At the r2SCAN+rVV10 level, LiAsF6·3H2O [P63mc] shows a H 1s orbital occupancy per atom of 0.3, a mean energy of the filled hydrogen 1s states measured from the valence band edge of -6.11 eV, an As 4s orbital occupancy per atom of 0.6, a mean energy of the filled arsenic 4s states measured from the valence band edge of -10.07 eV, an As 4p orbital occupancy per atom of 0.9 and a mean energy of the filled arsenic 4p states measured from the valence band edge of -6.25 eV.
At the DFT-r2SCAN level, Co6Sc12Si [Im-3] shows a shear modulus of 42.7 GPa, an elastic modulus of 109 GPa, a Poisson's ratio ν of 0.27, a density ρ of 4.34 g/cm3, a K of 80.6 GPa and a universal elastic anisotropy index of 0.01.